Calculated properties

LiTlS (space group P4/nmm), temperature: 300 | Boltzmann equation in PET-MAD, on a structure that the potential relaxed and DFT didn't | MLIP-predicted mean relative line width of the phonon modes at 300 K from the Peierls-Boltzmann equation 9.71 %